According to DFT-PBEsol, CsK2InF4 (Cm) has a volume of the unit cell of 355.9 Å³ and a number of atoms in the cell of 16.

According to TM, ScAgCd2 (Fm-3m) has a cell volume V of 308.2 Å³, a number of formula units Z of 4 and a volume per atom of 19.27 Å³.

At the r²SCAN+rVV10 level, ZrVGe (I4/mmm) shows a volume of the conventional unit cell (Z = 4) of 201.0 Å³ and a volume per atom of 16.75 Å³.

At the DFT (r2SCAN) level, CsRb4I5 (Immm) shows a unit cell volume of 1047 Å³ and a number of atoms in the cell of 20.

According to rigid-ion Morse (force field), MgZrO3 (R-3c) has a cell volume V (hexagonal axes) of 362.5 Å³ and a number of atoms in the cell of 30.

At the DFT-PBE level, δ′-NbN (P63/mmc) shows a volume of the conventional unit cell (4 atoms) of 42.85 Å³.

According to DFT-PBEsol, wurtzite BP (P63mc) has a unit cell volume of 46.25 Å³, a number of formula units Z of 2 and a volume per atom of 11.56 Å³.

According to DFT-PBEsol, Fe3Pt (Pmmn) (remark: doubtful) has a unit cell volume of 94.22 Å³ and a number of atoms in the cell of 8.

According to PET-OMat-S (machine-learned potential), CdGeNBi (P3m1) has a unit cell volume (Z = 1) of 97.09 Å³.

At the DFT (r2SCAN) level, Pb4Te2SSe (Pmmm) shows a volume of the unit cell of 253.7 Å³ and a number of atoms in the cell of 8.

According to r²SCAN+rVV10, Y5ZnBi2 (Pnma) has a volume of the unit cell of 901.4 Å³ and a number of formula units Z of 4.

At the PET-OMAD-S (machine-learned potential) level, GaSbSSe3 (P1) shows a volume of the unit cell (Z = 1) of 163.1 Å³.

According to DFT (r2SCAN), Li8As2Te (R-3m) has a cell volume (hexagonal axes, Z = 3) of 587.7 Å³.

According to GFN1-xTB (tight binding), Al4P2AsSb (Cm) has a unit-cell volume of 354.6 Å³ and a number of formula units Z of 2.

At the r²SCAN+rVV10 level, Ag2HgGeS4 (Pc) shows a unit-cell volume (Z = 2) of 364.0 Å³.

According to DFT (r2SCAN), GdBO3 (P21/c) has a cell volume V of 237.6 Å³ and a number of formula units Z of 4.

At the DFT (r2SCAN) level, Ti4AlC3 (P63/mmc) shows a volume of the conventional unit cell of 192.8 Å³ and a number of formula units Z of 2.

At the PET-OMat-S (machine-learned potential) level, TaCo2 (Cmcm) shows a unit-cell volume of 154.0 Å³, a number of atoms in the cell of 12 and a volume per atom of 12.84 Å³.

According to DFT-PBEsol, LuBiO4 (I41/a) has a unit cell volume (24 atoms) of 301.7 Å³.

At the r²SCAN+rVV10 level, Cd3In2Te6 (Cm) shows a volume of the conventional unit cell (Z = 2) of 766.0 Å³.

At the DFT (r2SCAN) level, YZnSn (P63/mmc) shows a unit cell volume of 277.7 Å³ and a number of formula units Z of 4.

At the DFT (r2SCAN) level, NaHgPS4 (I-4) shows a unit-cell volume (Z = 2) of 375.7 Å³.

According to hybrid DFT (HSE06), Hg2SO4 (P2/c) has a unit-cell volume of 247.9 Å³, a number of formula units Z of 2 and a volume per atom of 17.71 Å³.

At the DFT (r2SCAN) level, Fe5CoGa2 (P-4m2) shows a unit cell volume of 95.68 Å³ and a number of atoms in the cell of 8.